Calculations on SnSi2O6 [C2] with PBE yield a volume of the unit cell (Z = 2) of 267.4 Å³.
With r2SCAN, we obtain for LaCuGa3 [I4mm] a volume of the unit cell (10 atoms) of 190.6 Å³ and a volume per atom of 19.06 Å³.
Calculations on face-centered cubic Au with PBEsol yield a volume of the unit cell (4 atoms) of 68.04 Å³.
With PBE, we obtain for TiWC [P3m1] a volume of the unit cell of 37.79 Å³ and a number of atoms in the cell of 3.
With PBE, we obtain for Na2In2O3Se [Imm2] a volume of the unit cell of 273.8 Å³ and a number of formula units Z of 2.
Calculations on Fe3Co4 [Fmmm] with SevenNet-0 (machine-learned potential) yield a volume of the unit cell of 303.8 Å³ and a number of formula units Z of 4.
With r2SCAN, we obtain for Co2Ni5Ga4Sb4 [R-3m] a volume of the unit cell (hexagonal axes) of 680.9 Å³, a number of formula units Z of 3 and a volume per atom of 15.13 Å³.
With r2SCAN, we obtain for ordered PbZr0.5Ti0.5O3 [P4mm] a volume of the unit cell (10 atoms) of 137.9 Å³ and a volume per atom of 13.79 Å³.
Calculations on PbFCl-type BaFBr with PBEsol yield a volume of the unit cell of 146.5 Å³, a number of atoms in the cell of 6 and a volume per atom of 24.42 Å³.
Calculations on Al4BSb5 [R3m] with WC yield a volume of the unit cell (hexagonal axes, 30 atoms) of 823.6 Å³.
With PBEsol, we obtain for Pt8GeSi7 [Pm] a volume of the unit cell of 240.9 Å³, a number of formula units Z of 1 and a volume per atom of 15.06 Å³.
With r2SCAN, we obtain for Pt3Ni [Pmmm] a volume of the unit cell (Z = 1) of 57.38 Å³ and a volume per atom of 14.35 Å³.
Calculations on YNiSiN [P4/nmm] with r2SCAN yield a volume of the unit cell of 108.3 Å³ and a number of formula units Z of 2.
Calculations on La3Al4B12 [P4/mmm] with PBE yield a volume of the unit cell of 247.8 Å³ and a number of atoms in the cell of 19.
With r2SCAN, we obtain for Ti3Zn [Pm-3m] a volume of the unit cell (4 atoms) of 64.11 Å³ and a volume per atom of 16.03 Å³.
Calculations on Y2PTe2O [P-3m1] with MACE-MPA-0 (machine-learned potential) yield a volume of the unit cell of 129.9 Å³ and a number of formula units Z of 1.
With PET-OMAD-S (machine-learned potential), we obtain for HfRu [R-3m] a volume of the unit cell (hexagonal axes) of 98.92 Å³, a number of atoms in the cell of 6 and a volume per atom of 16.49 Å³.
Calculations on Zn2Ge2P3As [C2] with r2SCAN+SOC yield a volume of the unit cell of 328.2 Å³ and a number of formula units Z of 2.
With PET-MAD-S 1.6 (machine-learned potential), we obtain for SnSi3Ge4 [P3m1] a volume of the unit cell (8 atoms) of 185.5 Å³ and a volume per atom of 23.19 Å³.
Calculations on SnGe [Pmna] with r2SCAN+D3(BJ) yield a volume of the unit cell of 226.3 Å³, a number of atoms in the cell of 8 and a volume per atom of 28.29 Å³.
With PBEsol, we obtain for Ga4SnSb2Se [I-42m] a volume of the unit cell (16 atoms) of 441.5 Å³ and a volume per atom of 27.59 Å³.
Calculations on ordered Sn0.25Si0.75 [Cm] with GFN1-xTB (tight binding) yield a volume of the unit cell (16 atoms) of 385.5 Å³.
Calculations on HfTaB4 [Immm] with r2SCAN yield a volume of the unit cell (Z = 2) of 113.5 Å³.
With PBEsol, we obtain for Sc3Rh2Al [P4/mmm] a volume of the unit cell (Z = 1) of 102.4 Å³.
With r2SCAN, we obtain for Ta4NbC5 [R-3m] a volume of the unit cell (hexagonal axes) of 335.1 Å³, a number of atoms in the cell of 30 and a volume per atom of 11.17 Å³.
Calculations on Cd2SSe [R-3m] with PBEsol yield a volume of the unit cell (hexagonal axes) of 253.0 Å³ and a number of formula units Z of 3.
With PET-OMat-S (machine-learned potential), we obtain for Ag2SiTe3 [Imm2] a volume of the unit cell of 375.9 Å³ and a number of formula units Z of 2.
Calculations on NbVNi4 [C2/m] with r2SCAN yield a volume of the unit cell (12 atoms) of 144.0 Å³.
With EAM (force field), we obtain for NiAgCu2 [P2] a volume of the unit cell of 106.9 Å³, a number of atoms in the cell of 8 and a volume per atom of 13.36 Å³.
With rev-vdW-DF2, we obtain for W2S3Te [C2/m] a volume of the unit cell (24 atoms) of 474.9 Å³.
Calculations on Sc4C2Se [R-3m] with r2SCAN yield a volume of the unit cell (hexagonal axes, 21 atoms) of 359.1 Å³ and a volume per atom of 17.10 Å³.
Calculations on BaCuNbS4 [I-4] with r2SCAN yield a volume of the unit cell of 342.9 Å³ and a number of atoms in the cell of 14.